[PBEsol] A-type lutetium(III) oxide in #164: cell volume (5 atoms) = 62.87 Å³
[r²SCAN] Ca2LaGaS5 in Cmc21: cell volume (Z = 4) = 815.0 Å³, volume per atom = 22.64 Å³